Task: estimate the PBE result for Ti2NbGe6 (space group C222, No. 21).
Answer: unit-cell volume (18 atoms) 292.4 Å³

Task: estimate the r2SCAN+U result for LiMnVO4 (space group I-4).
Answer: unit cell volume (14 atoms) 190.0 Å³

Task: estimate the r2SCAN+rVV10 result for B4AsP3 (space group I-42m).
Answer: conventional cell volume (Z = 2) 193.4 Å³ and volume per atom 12.09 Å³

Task: estimate the rSCAN result for CuSnTe2 (space group R-3m, No. 166).
Answer: cell volume V (hexagonal axes, 12 atoms) 303.8 Å³ and volume per atom 25.32 Å³